Calculations on monoclinic Bi2MnScO6 (#15) with hybrid DFT (HSE06) yield a conventional cell volume (40 atoms) of 523.2 Å³.
Calculations on tetragonal Hf4CN (#119) with MACE-MPA-0 (machine-learned potential) yield a conventional cell volume (12 atoms) of 190.7 Å³ and a volume per atom of 15.89 Å³.
Calculations on α-CF4 (C2/c) with HSE06+D3 (remark: doubtful: two programs disagree under rVV10) yield a conventional cell volume of 268.5 Å³ and a number of atoms in the cell of 20.
With DFT (r2SCAN), we obtain for orthorhombic Y5Pd2In4 (#55) a conventional cell volume (Z = 2) of 536.4 Å³ and a volume per atom of 24.38 Å³.
With MS2, we obtain for monoclinic ordered Cd0.25Mg0.25Hg0.5S0.75Se0.25 (#6) a conventional cell volume of 206.1 Å³, a number of atoms in the cell of 8 and a volume per atom of 25.76 Å³.
Calculations on Th2SiAs (P4/mmm) with DFT (r2SCAN) yield a conventional cell volume of 110.0 Å³ and a number of formula units Z of 1.
With DFT-PBE, we obtain for hexagonal RbZnSb (#194) a conventional cell volume (Z = 2) of 208.8 Å³ and a volume per atom of 34.80 Å³.
Calculations on tetragonal Rb2MnI4 (#139) with DFT-PBEsol yield a conventional cell volume of 573.0 Å³, a number of atoms in the cell of 14 and a volume per atom of 40.93 Å³.
With DFT-PBE, we obtain for monoclinic ordered Si0.5Ge0.5 (#8) a conventional cell volume (12 atoms) of 265.1 Å³.
Calculations on monoclinic OsTlOCl4 (#12) with DFT (LDA) yield a conventional cell volume of 283.0 Å³ and a number of formula units Z of 2.
With DFT (r2SCAN), we obtain for GdPd (Cmcm) a conventional cell volume (Z = 4) of 182.8 Å³.
With r2SCAN+U, we obtain for Rb2HgNiF6 (P4/mmm) a conventional cell volume (Z = 1) of 162.8 Å³.
Calculations on TaCoRuAl (F-43m) with DFT (r2SCAN) yield a conventional cell volume of 222.6 Å³ and a number of formula units Z of 4.
With PBE+D3(BJ), we obtain for 4H-CdI2 (#186) a conventional cell volume of 212.6 Å³ and a number of atoms in the cell of 6.
With r2SCAN+rVV10, we obtain for orthorhombic K2Cr3S4 (#69) a conventional cell volume (36 atoms) of 807.5 Å³.
Calculations on orthorhombic Cd2HgS2Se (#36) with Stillinger-Weber (force field) yield a conventional cell volume (24 atoms) of 620.8 Å³ and a volume per atom of 25.87 Å³.